Simulation summary

cubic Cs$_{2}$CoF$_{6}$ (Fm$\bar{3}$m) | r2SCAN | density: 4.19 g/cm³
hexagonal ReTe$_{2}$ (P$\bar{6}$m2) | r2SCAN+rVV10 | volume: 27.4 Å³/atom
TlSbSeS (P-1), (1-10) surface | r2SCAN+rVV10 | surface energy: 0.29 J/m2
tetragonal Zn$_{3}$Al$_{2}$Ge$_{3}$P$_{8}$ (P$\bar{4}$) | r2SCAN | bulk modulus: 86 GPa
orthorhombic ErSeI (Pmmn), at 300 K | r2SCAN+rVV10 | frequency below which heat is carried (50%): 43 cm-1 | frequency below which heat is carried (90%): 121 cm-1
rhombohedral ScHf$_{2}$NbCo$_{8}$ (R3m) | r2SCAN | field gradient Vzz (Sc): -0.17 ×10²¹ V/m² | field gradient's asymmetry (Sc): 0.01 | quadrupole coupling size (Sc): 0.914 MHz | highest NQR line (Sc): 0.196 MHz | field gradient Vzz (Nb): 1.53 ×10²¹ V/m² | field gradient's asymmetry (Nb): 0.01
monoclinic YSc$_{3}$S$_{6}$ (P2$_{1}$/m), at 300 K | r2SCAN | lattice thermal conductivity: 3.1 W/(m K) | isotopically pure lattice thermal conductivity: 3.2 W/(m K) | lattice thermal conductivity in 100 nm grains: 2.5 W/(m K) | lattice thermal diffusivity: 1.7 mm²/s | isochoric heat capacity: 1.84 MJ/(m³ K) | heat capacity weighted anharmonic linewidth percent of frequency: 1.6
La3NiGa10 (Pmmm) | r2SCAN | colour CIELAB (L*): 78 | colour CIELAB (a*): 1 | colour CIELAB (b*): 1 | colour CIELAB (C*): 1